Calculated properties

1. orthorhombic InAlPAs (Pmc2_1, no. 26), on the lattice of InAlPSb: HSE06 calculated band gap 1.1 eV
2. Sc4C2F3 (P-3m1), sheet, 2 layers: r2SCAN+D3(BJ) work function 3.7 eV
3. CuHf2S4 (Fd-3m): r2SCAN bulk modulus 99 GPa
4. hexagonal BaZn(BO3)F (P-6, no. 174): r2SCAN (remark: signs depend on the cell's orientation) Pockels coefficient (r11) -1.68 pm/V, Pockels coefficient (r22) -1.04 pm/V
5. hexagonal Ti4GaSiC2 (P-6m2, no. 187): r2SCAN states at the Fermi level per eV per atom of its element (Ti 3d) 0.55, states at the Fermi level per eV per atom of its element (Ga 4s) 0.020, states at the Fermi level per eV per atom of its element (Ga 4p) 0.15, states at the Fermi level per eV per atom of its element (Si 3p) 0.12, states at the Fermi level per eV per atom of its element (C 2p) 0.026
6. monoclinic Ba4Cu2O7 (P2_1/c, no. 14): r2SCAN rms displacement at 298 K (Ba, a) 0.077 Å, rms displacement at 298 K (Ba, b) 0.085 Å, rms displacement at 298 K (Ba, c) 0.084 Å, rms displacement at 298 K (Cu, a) 0.069 Å, rms displacement at 298 K (Cu, b) 0.074 Å, rms displacement at 298 K (Cu, c) 0.076 Å
7. orthorhombic Ca2CdBiP (Cmc2_1, no. 36): r2SCAN+rVV10 energy above hull 12 meV/atom, cohesive energy 3.31 eV/atom, density 5.30 g/cm³, formation energy with spin-orbit coupling -0.928 eV/atom
8. P63/mmc Sr(0001) on P42/nmc HfO2(101): r2SCAN+rVV10 shortest distance across 2.49 Å, interface dipole -0.04 eV
9. triclinic C14H4S12 (P-1, no. 2): HSE06+D3(BJ) calculated band gap 2.0 eV
10. hexagonal La3Ni13B2 (P6/mmm, no. 191): r2SCAN volume 13 Å³ per atom
11. tetragonal Sr2ZnGa3Ge4 (P-4m2, no. 115): r2SCAN plasma frequency 5.55 eV, rms Fermi velocity 11.4 ×10⁵ m/s, resistivity times mean free path 19.7 ×10⁻¹⁶ Ω m², lowest plasma frequency 1.18 eV, highest plasma frequency 6.75 eV, resistivity times mean free path along best axis 13.6 ×10⁻¹⁶ Ω m²
12. trigonal AgScSe2 (P-3m1, no. 164), Sc-on-Ag antisite (ScAg): r2SCAN with HSE06 band edges (remark: further charges may be stable) transition level above valence band (+2/+1) 1.10 eV, transition level below conduction band (+2/+1) 0.42 eV
13. Fr4BiSbCl12 (P4/mmm): r2SCAN+rVV10 mean Bader basin volume (Fr) 40.6 Å³, mean Bader basin volume (Bi) 19.7 Å³, mean Bader basin volume (Sb) 12.3 Å³, mean Bader basin volume (Cl) 32.1 Å³
14. monoclinic Ba2LaWO6 (C2/m, no. 12): r2SCAN+U and HSE06 strongest infrared line 514 cm-1, strongest infrared line's intensity 2067 km/mol, total infrared intensity 11855 km/mol, highest polar longitudinal frequency 709 cm-1
15. monoclinic Ga2TeS2 (Cc, no. 9): r2SCAN+rVV10 volume 25 Å³ per atom
16. CaPt2Ge2 (P4/nmm): r2SCAN elastic constant (C11) 160 GPa, elastic constant (C12) 72.6 GPa, elastic constant (C13) 112 GPa, elastic constant (C33) 174 GPa, elastic constant (C44) 34.8 GPa, elastic constant (C66) 0.1 GPa
17. Cs2FeF6 (P-3m1), (11-20) surface, 9.1 Å film: r2SCAN mean distance to the nearest neighbour 2.080 Å, distance between the film's outermost nuclei 8.546 Å, shortest distance between two atoms 1.751 Å
18. cubic LiCo5S8 (F-43m, no. 216), at 300 K: r2SCAN frequency below which heat is carried in 100 nm grains (50%) 83 cm-1, frequency below which heat is carried in 100 nm grains (90%) 177 cm-1
19. triclinic BaV2O2F8 (P-1, no. 2): r2SCAN+rVV10 field gradient Vzz (Ba) 3.81 ×10²¹ V/m², field gradient's asymmetry (Ba) 0.89, quadrupole coupling size (Ba) 21.7 MHz, highest NQR line (Ba) 12.2 MHz, field gradient Vzz (V) -1.19 ×10²¹ V/m², field gradient's asymmetry (V) 0.84
20. RhNi3 (I4/mmm): PET-OMat-S (machine-learned potential) volume 12 Å³ per atom
21. antiperovskite La3InO (Pm-3m, no. 221): r2SCAN+rVV10 states at the Fermi level per eV per atom of its element (La 5d) 0.68, states at the Fermi level per eV per atom of its element (La 4f) 0.10, states at the Fermi level per eV per atom of its element (In 5s) 0.005, states at the Fermi level per eV per atom of its element (In 5p) 0.084, states at the Fermi level per eV per atom of its element (O 2p) 0.029
22. rhombohedral MgLu2SiO6 (R-3, no. 148): PBEsol electron effective mass 0.40 electron masses
23. tetragonal Cs3P7 (P4_1, no. 76): r2SCAN+rVV10 bulk over shear modulus 2.45, longitudinal sound speed 2.68 km/s, transverse sound speed 1.38 km/s, mean sound speed 1.54 km/s, Debye temperature 142 K, minimum lattice thermal conductivity 0.29 W/(m K)
24. W5Mo7 (P2/m): r2SCAN formation energy 0.0 eV per atom